Calculated properties

Hf5TiN6 (C2/m) was studied in r²SCAN, where its cell volume (Z = 2) equals 271.2 Å³.
Within PBE, ordered Ba0.25Ca1.75ZnS3 (Pm) is found to have a cell volume (24 atoms) of 535.2 Å³ and a volume per atom of 22.30 Å³.
ZrRuN (P4/nmm) was studied in MACE-MPA-0 (machine-learned potential), where its cell volume equals 78.85 Å³ and its number of atoms in the cell equals 6.
Ga2Al4Sb3As3 (I-42d) was studied in r2SCAN+rVV10, where its cell volume (Z = 4) equals 1230 Å³ and its volume per atom equals 25.62 Å³.
Within r²SCAN, Na2CdSnS4 (I-4) is found to have a cell volume of 427.5 Å³ and a number of atoms in the cell of 16.
LaRh2Si (Cmcm) was studied in r²SCAN, where its cell volume equals 301.4 Å³ and its number of atoms in the cell equals 16.
ordered AgGaTe0.5S1.5 (C2) was studied in r²SCAN, where its cell volume (16 atoms) equals 376.7 Å³.
KSc3As2Te2 (R-3m) was studied in r²SCAN, where its cell volume (hexagonal axes) equals 619.2 Å³, its number of formula units Z equals 3 and its volume per atom equals 25.80 Å³.